Calculated properties

With PET-MAD, harmonic, on a structure that the potential relaxed and DFT didn't, we obtain for ZrScYO5 (P31m, #157) an upper edge divided by lower edge of the lowest-frequency gap in the phonon spectrum computed with a machine-learning force field (1 without a gap) of 1.01, an E_ZP (ML potential) of 65.6 meV/atom and a MLIP vibrational entropy S_vib at 298 K of 144.8 J/(mol K).

With PET-MAD, harmonic, on a structure that the potential relaxed and DFT didn't, we obtain for Zr2TiN4 (Pnma) an upper edge divided by lower edge of the lowest-frequency gap in the phonon spectrum computed with a machine-learning force field (1 without a gap) of 1, an E_ZP (ML potential) of 71.9 meV/atom and a MLIP vibrational entropy S_vib at 298 K of 116.2 J/(mol K).

With PET-MAD, harmonic, on a structure that the potential relaxed and DFT didn't, we obtain for ScAuO (P4/nmm, #129) an upper edge divided by lower edge of the lowest-frequency gap in the phonon spectrum computed with a machine-learning force field (1 without a gap) of 1, an E_ZP (ML potential) of 47.0 meV/atom and a MLIP vibrational entropy S_vib at 298 K of 82.8 J/(mol K).

Calculations on FeKO2 (Pna2_1, #33) with a learned potential, harmonic, on a structure that the potential relaxed and DFT didn't yield an upper edge divided by lower edge of the lowest-frequency gap in the phonon spectrum computed with a machine-learning force field (1 without a gap) of 1.13, an E_ZP (ML potential) of 55.3 meV/atom and a MLIP vibrational entropy S_vib at 298 K of 101.2 J/(mol K). Measurements on FeKO2 (Pbca) find a standard entropy of 87.9 J/(mol K) (298 K).